[GGA-PBEsol] SnTi2Se6 (space group C2/m) (remark: doubtful): DOS near EF (about ±0.2 eV) = 0.215 states/eV per atom
[GGA-PBEsol] SrVF6 (space group Fm-3m), on the lattice of SrMoF6: DOS near EF (about ±0.2 eV) = 1.006 states/eV per atom, spin polarization near EF = 100 %, GH = 15.40 GPa, Hill Young's modulus EH = 39.95 GPa, elastic stiffness c11 = 73.69 GPa, elastic stiffness c12 = 12.43 GPa
[LDA] α-ZrSi(110) surface (space group Pnma), t_film = 9.9 Å: DOS near EF (about ±0.2 eV) = 0.470 states/eV per atom
[GGA-PBEsol] Zr2PdAl2 (space group P4/mbm): DOS near EF (about ±0.2 eV) = 0.462 states/eV per atom
[MS-B86bl] VNb9 (space group P4/mmm): DOS near EF (about ±0.2 eV) = 1.613 states/eV per atom
[r²SCAN] EuOBr (space group P4/nmm): DOS near EF (about ±0.2 eV) = 0.418 states/eV per atom, spin polarization near EF = 99.95 %, highest spin magnetic moment among all atomic sites = 5.922 μ_B
[TPSS] Ir3NiCu2 (space group P4mm): DOS near EF (about ±0.2 eV) = 0.960 states/eV per atom
[HSE] MgZr (space group P4/nmm): DOS near EF (about ±0.2 eV) = 0.424 states/eV per atom, average Fermi velocity = 5.092 10⁵ m/s
[r²SCAN] GeSi6C (space group R3m): DOS near EF (about ±0.2 eV) = 0.037 states/eV per atom
[HSE] Mo2TiSi3 (space group Amm2): DOS near EF (about ±0.2 eV) = 0.082 states/eV per atom
[LDA] La3Au2Si4(001) surface (space group C2/m), t_film = 8.3 Å: DOS near EF (about ±0.2 eV) = 0.677 states/eV per atom
[HSE] La2PtGe (space group Amm2): DOS near EF (about ±0.2 eV) = 0.305 states/eV per atom, average Fermi velocity = 4.560 10⁵ m/s, GH = 28.90 GPa, Hill Young's modulus EH = 76.64 GPa, Voigt-Reuss-Hill Poisson ratio ν_VRH = 0.326, polycrystalline longitudinal sound velocity = 3.619 km s⁻¹
[vdW-DF2] MgCoPb (space group P4/nmm): DOS near EF (about ±0.2 eV) = 0.832 states/eV per atom, GH = 24.34 GPa, Hill Young's modulus EH = 63.06 GPa, elastic stiffness c11 = 95.42 GPa, elastic stiffness c12 = 32.83 GPa, elastic stiffness c13 = 31.74 GPa
[HSE] Al5Si(10-10) surface (space group P-62m), t_film = 12.7 Å (remark: doubtful): DOS near EF (about ±0.2 eV) = 0.367 states/eV per atom
[OFR2] HfMoN (space group P4/nmm): DOS near EF (about ±0.2 eV) = 0.386 states/eV per atom
[LDA] YScTi4Co2 (space group Pm), at 10 GPa (remark: doubtful: the average over energy may be far from the value at the Fermi level itself, and can even change the other way): DOS near EF (about ±0.2 eV) = 1.197 states/eV per atom
[rVV10] NbV2Au3 (space group P4/mmm): DOS near EF (about ±0.2 eV) = 1.226 states/eV per atom
[optB86b-vdW] CoCuAl4 (space group R-3m): DOS near EF (about ±0.2 eV) = 0.480 states/eV per atom
[v2-sregTM] IrCu2Al4 (space group Cmmm): DOS near EF (about ±0.2 eV) = 0.246 states/eV per atom
[HSE06+D3(BJ)] 1T-TiSe2 (space group P-3m1): DOS near EF (about ±0.2 eV) = 0.151 states/eV per atom, average Fermi velocity = 3.828 10⁵ m/s
[GGA-PBEsol] GdNdO2 (space group R-3m): DOS near EF (about ±0.2 eV) = 1.728 states/eV per atom, average Fermi velocity = 1.141 10⁵ m/s, spin polarization near EF = 68.38 %, highest spin magnetic moment among all atomic sites = 6.744 μ_B
[LDA] InAl3N3Sb (space group P3m1): DOS near EF (about ±0.2 eV) = 0.137 states/eV per atom
[HSE] RuSi2Al6 (space group P-62m), on the lattice of RuGa2Al6 (remark: doubtful): DOS near EF (about ±0.2 eV) = 0.317 states/eV per atom
[r²SCAN] ZrIrSi, (100) film, about 13 Å thick, with Sn for the outermost Si: DOS near EF (about ±0.2 eV) = 0.659 states/eV per atom